Calculated properties

Crystal; Space group; Case; Theory; Result; experiment
Li3PdGe; P6_3mc, #186; -; PET-MAD, harmonic (on a structure that the potential relaxed and DFT didn't); "ratio of the lowest phonon gap's upper edge to its lower (1 if there is no gap) by a learned potential 1.05; zero-point energy by a learned potential 43.8 meV per atom; vibrational entropy at 298 K by a learned potential 146.0 J/(mol K); harmonic heat capacity at 298 K by a learned potential 109.5 J/(mol K)"; -
TaSb; P-6m2, #187; -; PET-OMAD, quasi-harmonic to first order, at constant pressure (on a structure that the potential relaxed and DFT didn't); heat capacity at constant pressure at 300 K by a learned potential 48.0 J/(mol K); -
BaAuSb; P6_3/mmc, #194; -; DFT (PBEsol); entropy at 298.15 K 148.47 J/(mol K); -
tetragonal LaC2; I4/mmm; -; DFT (PBEsol); "lowest optical phonon at the zone centre (negative if imaginary) 289.0 cm⁻¹; mean linear thermal expansion coefficient at 300 K 9.740 10⁻⁶/K; thermal expansion coefficient across the c axis at 300 K 13.40 10⁻⁶/K; thermal expansion coefficient along the c axis at 300 K 2.415 10⁻⁶/K; mean Grüneisen parameter at 300 K 1.440; heat capacity at constant pressure at 300 K 60.24 J/(mol K)"; -
rutile-type iridium oxide (IrO2); -; -; PET-OMAD-S (machine-learned potential); "lowest optical phonon at the zone centre (negative if imaginary) 170.0 cm⁻¹; mean linear thermal expansion coefficient at 300 K 2.449 10⁻⁶/K; mean Grüneisen parameter at 300 K 0.758; heat capacity at constant pressure at 300 K 51.90 J/(mol K); entropy at 298.15 K 49.50 J/(mol K)"; linear thermal expansion coefficient = 3.8 10⁻⁶/K (in the basal plane, 300 K), heat capacity = 57.37 J/(mol K) (298 K), standard entropy = 51 J/(mol K) (tetragonal, 298 K)
Ge5Si; Imm2, #44; temperature: 300; self-consistent phonons (a learned potential corrected by r2SCAN, on DFT's structure as the potential relaxed it when warm); "vibrational entropy at 300 K by SCPH in a potential corrected to r2SCAN 174.0 J/(mol K); temperature from which it is stable by SCPH in a potential corrected to r2SCAN 0.0 K; anharmonicity σ, without zero-point motion, at 300 K by SCPH in a potential corrected to r2SCAN 0.15"; -
Na7LiSe4; P-43m; -; PET-OMAD-S (machine-learned potential); "mean linear thermal expansion coefficient at 300 K 31.45 10⁻⁶/K; mean Grüneisen parameter at 300 K 1.510; heat capacity at constant pressure at 300 K 298.3 J/(mol K); entropy at 298.15 K 437.9 J/(mol K)"; -
TiP2S6; Fdd2, #43; -; PBEsol, quasi-harmonic to first order, at constant pressure, with the electrons' part, if any; heat capacity at constant pressure at 300 K by PBEsol 189.9 J/(mol K); -